Calculated properties

Crystal & System & Method & Strain energy [meV atom⁻¹] & σ$_{uniaxial}$ (tensile > 0) [GPa] \\
\hline
cubic rubidium telluride & -2% uniaxial strain along [001] & DFT (PBE) & 1.160 & -0.355 \\